[r²SCAN+rVV10, quasi-harmonic to first order, at constant pressure, with the electrons' part, if any] Ga-Sn-Bi compound GaSn₂Bi [I4̄2d, tetragonal]: heat capacity at constant pressure at 300 K (r2SCAN) = 97.2 J/(mol K)
[r²SCAN, quasi-harmonic to first order, at constant pressure, with the electrons' part, if any] lanthanum thorium cobalt boride LaThCo₄B₄ [P4/mmm, tetragonal]: heat capacity at constant pressure at 300 K (r2SCAN) = 200 J/(mol K)